compound	symmetry	method	result
CrTaO4	I41md, tetragonal	r²SCAN+U	VB1–VB2 splitting in the spin channel of the VBM 0.08 eV
C8H22CeCl3O3	P-1	r²SCAN+rVV10	VB1–VB2 splitting in the spin channel of the VBM 0.02 eV; energy separation between the spin-up and spin-down valence-band maxima 2.60 eV
Fr4O5At	I4, tetragonal	r²SCAN+rVV10	VB1–VB2 splitting in the spin channel of the VBM 0.00 eV
PaNI	R-3m, rhombohedral	r²SCAN+rVV10	VB1–VB2 splitting in the spin channel of the VBM 2.12 eV
SrMnO2I	Cmcm, orthorhombic	r²SCAN+U	VB1–VB2 splitting in the spin channel of the VBM 0.00 eV
CsYScI6	C2, monoclinic	r²SCAN+rVV10	VB1–VB2 splitting in the spin channel of the VBM 2.45 eV
RbCeSi2O6	C2/c, monoclinic	r²SCAN+U	VB1–VB2 splitting in the spin channel of the VBM 0.00 eV; energy separation between the spin-up and spin-down valence-band maxima 2.78 eV
LiMnTiF6	P321, trigonal	r²SCAN+U	VB1–VB2 splitting in the spin channel of the VBM 0.00 eV; energy separation between the spin-up and spin-down valence-band maxima 1.48 eV
Sr12Zn2Co6O25	C2/m, monoclinic	r²SCAN+U	VB1–VB2 splitting in the spin channel of the VBM 0.03 eV
K3AgF7	Cm	r2SCAN meta-GGA	VB1–VB2 splitting in the spin channel of the VBM 0.00 eV; energy separation between the spin-up and spin-down valence-band maxima 0.01 eV
Tl4AcNp3O12	Im-3m, cubic	r2SCAN meta-GGA	VB1–VB2 splitting in the spin channel of the VBM 0.39 eV
FeVO4	P-1, triclinic	r²SCAN+U+rVV10	VB1–VB2 splitting in the spin channel of the VBM 0.02 eV
ordered LiMg0.5Hg0.5F4	Cmmm, orthorhombic	r2SCAN meta-GGA	VB1–VB2 splitting in the spin channel of the VBM 0.00 eV
Mn2SiO4	Pnma	r²SCAN+U	VB1–VB2 splitting in the spin channel of the VBM 0.03 eV
RbMnAsCl6	P312, trigonal	r²SCAN+U+rVV10	VB1–VB2 splitting in the spin channel of the VBM 0.02 eV
PrGdZn2As2O2	P4mm, tetragonal	r2SCAN meta-GGA	VB1–VB2 splitting in the spin channel of the VBM 0.00 eV
Li6Mn5O10	Cm, monoclinic	r²SCAN+U	VB1–VB2 splitting in the spin channel of the VBM 0.50 eV
Sr3CrN3	Cmcm, orthorhombic	r2SCAN meta-GGA	VB1–VB2 splitting in the spin channel of the VBM 0.88 eV
Co3AsO8	C2/m, monoclinic	r²SCAN+U	VB1–VB2 splitting in the spin channel of the VBM 0.00 eV
KZrVF7	Pnna, orthorhombic	r²SCAN+U	VB1–VB2 splitting in the spin channel of the VBM 0.00 eV
RbCeNiS3	Cmcm, orthorhombic	r²SCAN+rVV10	VB1–VB2 splitting in the spin channel of the VBM 0.00 eV
olivine LiNiPO4	-	r²SCAN+U	VB1–VB2 splitting in the spin channel of the VBM 0.00 eV
ErCu(TeO3)2Br	P21/c, monoclinic	r2SCAN meta-GGA	VB1–VB2 splitting in the spin channel of the VBM 0.00 eV
Ba3VO5	I4/mcm, tetragonal	r²SCAN+U	VB1–VB2 splitting in the spin channel of the VBM 1.43 eV
CeTeCl	Pnma	r²SCAN+rVV10	VB1–VB2 splitting in the spin channel of the VBM 0.00 eV
Ba2HoCu3O6	P4/mmm, tetragonal	r2SCAN meta-GGA	VB1–VB2 splitting in the spin channel of the VBM 0.00 eV
LiSrVF6	P-31c, trigonal	r²SCAN+U	VB1–VB2 splitting in the spin channel of the VBM 0.00 eV
Ag2CuBr4	I-42m, tetragonal	r²SCAN+rVV10	VB1–VB2 splitting in the spin channel of the VBM 0.13 eV
CaAuF6	P-1, triclinic	r2SCAN meta-GGA	VB1–VB2 splitting in the spin channel of the VBM 1.03 eV
FeSn(BO3)2	P-1, triclinic	r²SCAN+U	VB1–VB2 splitting in the spin channel of the VBM 1.21 eV
ZnVO(PO4)	C2/c	r²SCAN+U	VB1–VB2 splitting in the spin channel of the VBM 0.00 eV
Ba3CdRe2O9	P-3m1, trigonal	r2SCAN meta-GGA	VB1–VB2 splitting in the spin channel of the VBM 0.00 eV